Calculated properties

1. Pa2O2Cl5 (Cmmm, no. 65): r2SCAN+rVV10 energy above hull 17 meV/atom, cohesive energy 5.66 eV/atom, density 4.56 g/cm³, formation energy with spin-orbit coupling -2.787 eV/atom
2. Cs2SnSe2S (C2/m, no. 12): r2SCAN+rVV10 energy above hull 0.0 meV/atom, cohesive energy 3.38 eV/atom, density 4.15 g/cm³, formation energy with spin-orbit coupling -1.128 eV/atom
3. RbKOsCl6 (P312, no. 149): r2SCAN+rVV10 energy above hull 114 meV/atom, cohesive energy 3.41 eV/atom, density 3.04 g/cm³, formation energy with spin-orbit coupling -1.394 eV/atom
4. CaB4S7 (Pmn21): r2SCAN meta-GGA energy above hull 43 meV/atom, cohesive energy 4.74 eV/atom, density 2.69 g/cm³
5. RbNa2SbO4 (I-42m, no. 121): r2SCAN meta-GGA energy above hull 48 meV/atom, cohesive energy 3.84 eV/atom, density 3.88 g/cm³, formation energy with spin-orbit coupling -1.733 eV/atom
6. C11H15N3O3 (P-1): r2SCAN+rVV10 energy above hull 161 meV/atom, cohesive energy 4.74 eV/atom, density 1.40 g/cm³
7. K2HgBrCl3 (R-3m, no. 166): r2SCAN+rVV10 energy above hull 74 meV/atom, cohesive energy 2.69 eV/atom, density 3.38 g/cm³, formation energy with spin-orbit coupling -1.544 eV/atom
8. CsNaSn2Br6 (R3): r2SCAN+rVV10 energy above hull 62 meV/atom, cohesive energy 3.02 eV/atom, density 3.97 g/cm³, formation energy with spin-orbit coupling -1.235 eV/atom
9. CaMgGeCl6 (P42nm, no. 102): r2SCAN+rVV10 energy above hull 54 meV/atom, cohesive energy 3.72 eV/atom, density 2.57 g/cm³
10. K2IrCuH6 (P-3m1, no. 164): r2SCAN meta-GGA energy above hull 22 meV/atom, cohesive energy 3.03 eV/atom, density 4.09 g/cm³, formation energy with spin-orbit coupling -0.352 eV/atom
11. InAl4Sb5 (Imm2, no. 44): r2SCAN+rVV10 energy above hull 3 meV/atom, cohesive energy 3.39 eV/atom, density 4.57 g/cm³, formation energy with spin-orbit coupling -0.227 eV/atom
12. BaFeO4 (Pnma): r2SCAN+U energy above hull 122 meV/atom, density 4.69 g/cm³